{"formula": "Fr2NaTlI6", "sg": "Fm-3m", "xc": "r2SCAN+rVV10", "mean Bader basin volume (Fr) [Å³]": 48.0, "mean Bader basin volume (Na) [Å³]": 9.5, "mean Bader basin volume (Tl) [Å³]": 21.4, "mean Bader basin volume (I) [Å³]": 52.4}
{"formula": "La2Sn5", "sg": "Cmmm", "xc": "r2SCAN", "mean Bader basin volume (La) [Å³]": 23.6, "mean Bader basin volume (Sn) [Å³]": 30.5}
{"formula": "BaC2S2O6F6", "sg": "C2/c", "xc": "r2SCAN+rVV10", "mean Bader basin volume (Ba) [Å³]": 23.9, "mean Bader basin volume (C) [Å³]": 3.2, "mean Bader basin volume (S) [Å³]": 4.7, "mean Bader basin volume (O) [Å³]": 15.7, "mean Bader basin volume (F) [Å³]": 15.4}
{"formula": "TlTa(PO4)2", "sg": "P-3m1", "xc": "r2SCAN", "mean Bader basin volume (Tl) [Å³]": 31.9, "mean Bader basin volume (Ta) [Å³]": 8.8, "mean Bader basin volume (P) [Å³]": 2.9, "mean Bader basin volume (O) [Å³]": 16.8}